First-principles data

r2SCAN gives tetragonal Al4 Ni1 Zn1 (I41/amd) an imaginary part of the interband dielectric function at 3 eV of 29 and an imaginary part of the interband dielectric function at 5 eV of 6.6.
HSE06 predicts that orthorhombic Cs1 F5 Ni1 Rb1 (Imm2) has a highest spin moment of any atom of 0.830 μ_B.
r2SCAN gives LiCo2Si (Fm-3m) (on the lattice of LiRh2Si) a lowest zone-center optical phonon frequency (negative if imaginary) of 194.2 cm⁻¹.
r2SCAN predicts that monoclinic Ba1 O17 Sc4 Si5 (P21/m) has a Bader partial charge averaged over Ba sites of 1.66 e, a Bader partial charge averaged over Sc sites of 2.17 e, a Bader partial charge averaged over Si sites of 3.33 e and a Bader partial charge averaged over O sites of -1.59 e.